DFT results

Q: What does Boltzmann equation in r2SCAN+U+rVV10 give for MnV5Cl12 (P-3m1, trigonal) (temperature: 300) (remark: without scattering by spins)?
A: The average lattice thermal conductivity at 300 K (dispersion-corrected r2SCAN+U) is 10.6 W/m·K, the lattice thermal conductivity along the least conductive direction at 300 K (BTE, r2SCAN+U) is 0.76 W/m·K and the lattice thermal conductivity anisotropy κ_max/κ_min at 300 K (r2SCAN+U, BTE) is 20.44.